Computed values

- monoclinic LiGe2P3 (Cc): HSE (remark: doubtful: it includes the strain energy of another functional's geometry) energy relative to the ordered Imm2 structure -2.634 meV/atom